First-principles data

Within r2SCAN, the Cr-Ir compound CrIr (space group P6_3/mmc, no. 194) is found to have a volume of the unit cell (4 atoms) of 55.08 Å³.
V2NbFe (space group Fm-3m) was studied in SevenNet-0 (machine-learned potential), where its volume of the unit cell equals 216.5 Å³, its number of atoms in the cell equals 16 and its volume per atom equals 13.53 Å³.
CsKNaUCl6 (space group F-43m, no. 216) was studied in PBEsol, where its volume of the unit cell (Z = 4) equals 1257 Å³.
WSiC2 (space group P3m1, no. 156) was studied in PBE, where its volume of the unit cell (4 atoms) equals 47.12 Å³.
the Ca-Zn-Al-Ga compound Ca3ZnAl3Ga2 (space group P-62m, no. 189) was studied in PBEsol, where its volume of the unit cell equals 186.5 Å³ and its number of formula units Z equals 1.
the Y-Pd-Zn compound Y3PdZn2 (space group P4/mmm, no. 123) was studied in r2SCAN, where its volume of the unit cell equals 133.0 Å³, its number of formula units Z equals 1 and its volume per atom equals 22.16 Å³.
Nb2Mo3O14 (space group Cm) was studied in r²SCAN+rVV10, where its volume of the unit cell equals 502.7 Å³ and its number of atoms in the cell equals 38.
Within r2SCAN, the Gd-Ni compound GdNi5 (space group F-43m, no. 216) is found to have a volume of the unit cell (24 atoms) of 316.8 Å³.
Within r²SCAN, at 300 K with vibrations, alpha-WB (space group I41/amd) is found to have a volume of the unit cell (Z = 8) of 166.7 Å³.
In5GaAs4Sb2 (space group Pmm2, no. 25) was studied in r2SCAN, where its volume of the unit cell (12 atoms) equals 355.6 Å³.
Si2As2H7 (space group P-1) was studied in r2SCAN, where its volume of the unit cell (Z = 2) equals 356.0 Å³.
SnSSe (space group P3m1, no. 156) was studied in r²SCAN+rVV10, where its volume of the unit cell (Z = 3) equals 223.0 Å³.
the V-Co compound V3Co7 (space group C2/m, no. 12) was studied in r2SCAN, where its volume of the unit cell equals 214.6 Å³ and its number of formula units Z equals 2.
Ta3Mo (space group P4/mmm) was studied in EAM (force field), where its volume of the unit cell equals 69.21 Å³, its number of formula units Z equals 1 and its volume per atom equals 17.30 Å³.
Within rev-vdW-DF2, InTe2Se (space group P2_1/m, no. 11) is found to have a volume of the unit cell (8 atoms) of 238.6 Å³.
B2 PtAl (space group Pm-3m, no. 221) was studied in MACE-MPA-0 (machine-learned potential), where its volume of the unit cell equals 29.16 Å³ and its number of atoms in the cell equals 2.
Cd (space group Fm-3m) was studied in PET-OMat-S (machine-learned potential), where its volume of the unit cell equals 90.69 Å³, its number of atoms in the cell equals 4 and its volume per atom equals 22.67 Å³.
the tantalum niobium sulfide TaNbS4 (space group R3m, no. 160) was studied in rVV10, where its volume of the unit cell (hexagonal axes) equals 357.0 Å³, its number of atoms in the cell equals 18 and its volume per atom equals 19.83 Å³.
Within r2SCAN, ZrSiS (space group P4/nmm, no. 129) is found to have a volume of the unit cell of 102.6 Å³ and a number of formula units Z of 2.
WSe2 (space group P-6m2) was studied in rev-vdW-DF2, where its volume of the unit cell (Z = 3) equals 191.3 Å³.
Within PBEsol, cotunnite-type CaH2 (space group Pnma) is found to have a volume of the unit cell (Z = 4) of 136.8 Å³.
Within PBEsol, the Ti-W-Au compound TiWAu (space group P-3m1, no. 164) is found to have a volume of the unit cell of 95.67 Å³ and a number of atoms in the cell of 6.
Within PBE, the strontium hafnium titanium oxide Sr2HfTiO6 (space group Fm-3m, no. 225) is found to have a volume of the unit cell of 530.3 Å³ and a number of atoms in the cell of 40.
Within rSCAN, In (space group I-43d, no. 220) is found to have a volume of the unit cell (12 atoms) of 318.9 Å³ and a volume per atom of 26.58 Å³.